Simulation summary

With GGA-PBE, we obtain for HfRu₂Zr (Fm3̄m, cubic) a unit cell volume of 276.0 Å³, a number of formula units Z of 4 and a volume per atom of 17.25 Å³.
Calculations on Eu2MgTi3O9 (Fmm2) with PBE+U yield a unit cell volume of 1392 Å³ and a number of formula units Z of 8.
With r²SCAN, we obtain for Ge₇Si (I4̄2m, tetragonal) a unit cell volume of 359.1 Å³, a number of formula units Z of 2 and a volume per atom of 22.44 Å³.
With r²SCAN, we obtain for B₃CsF₁₂Mg (R3̄, rhombohedral) a unit cell volume (hexagonal axes) of 1431 Å³ and a number of atoms in the cell of 102.
With r²SCAN, we obtain for AlF₇Pb (P2/c, monoclinic) a unit cell volume (18 atoms) of 211.0 Å³ and a volume per atom of 11.72 Å³.
Calculations on O₂P₂Pt (R3̄m, rhombohedral) with vdW-DF-cx yield a unit cell volume (hexagonal axes, Z = 3) of 229.5 Å³.
Calculations on ClF₂In (Imma, orthorhombic) with r2SCAN+rVV10 yield a unit cell volume (Z = 4) of 268.6 Å³.
With GGA-PBEsol, we obtain for Ag₂STe₂Ti (Cmc2₁, orthorhombic) (remark: doubtful: a reported test of magnetic order or of stability may not show what is said of it) a unit cell volume of 540.5 Å³, a number of atoms in the cell of 24 and a volume per atom of 22.52 Å³.
Calculations on AgAlBaGe₂ (I4̄m2, tetragonal) with r²SCAN yield a unit cell volume (Z = 2) of 226.8 Å³ and a volume per atom of 22.68 Å³.
With r²SCAN, we obtain for AlCu₂Sc₂ (P4/mbm, tetragonal) a unit cell volume of 169.6 Å³, a number of formula units Z of 2 and a volume per atom of 16.96 Å³.
With r²SCAN, we obtain for glaserite-type K₃O₈TmV₂ a unit cell volume (Z = 1) of 223.7 Å³ and a volume per atom of 15.98 Å³.
With LDA, we obtain for AgGaSeTe (Pm, monoclinic) a unit cell volume of 175.9 Å³, a number of atoms in the cell of 8 and a volume per atom of 21.99 Å³.